Simulation summary

Within r²SCAN, LaNi₂Al in R3̄m, No. 166 is found to have an interband ε2 at 0.5 eV of 39, an interband ε2 at 0.75 eV of 23, an interband ε2 at 1 eV of 25, an interband ε2 at 1.25 eV of 23, an interband ε2 at 1.5 eV of 23 and an interband ε2 at 2 eV of 16.

Within r²SCAN, ordered Co₃Ge₀.₅Si₀.₅ in P4/mmm, No. 123 is found to have a Co 3d contribution to N(EF) in states per eV per Co atom of 0.49, a Ge 4s contribution to N(EF) in states per eV per Ge atom of 0.036, a Ge 4p contribution to N(EF) in states per eV per Ge atom of 0.21 and a Si 3p contribution to N(EF) in states per eV per Si atom of 0.20.

Within r2SCAN+rVV10 with HSE06 band edges, Nb on Ti's site in Ba4TiSb4 in P42/nmc (in the growth that favours it most) (remark: further charges may be stable) is found to have a charge-state +1 formation energy (EF at the VB maximum) of 0.29 eV and a charge-state 0 formation energy (EF at the VB maximum) of 1.17 eV.

The 121Sb nuclear gamma resonance (NGR) spectrum of Sr₂Eu₂SbAsO in I4mm, No. 107 was studied in r2SCAN+rVV10, where its Sb Mössbauer shift δ (w.r.t. InSb) equals 1.70 mm/s, its quadrupolar coupling constant at the Sb nucleus equals 1.54 mm/s, its zz component of the Sb electric-field-gradient tensor in its principal axis system equals -3.50 ×10²¹ V/m² and its EFG asymmetry parameter η at the Sb site equals 0.00.